{"compound": "NbCr3CN3", "space_group": "No. 156", "method": "GGA-PBEsol", "cell volume V [Å³]": 69.58, "number of formula units Z": 1, "volume per atom [Å³]": 8.698}